First-principles data

beta-N4Si3, V_N, Wyckoff 2c, x = 1/3, y = 2/3, z = 0.25 by r2SCAN with HSE06 band edges (remark: further charges may be stable) → luminescence band width at 300 K for capture of an electron by the defect with charge +1 0.71 eV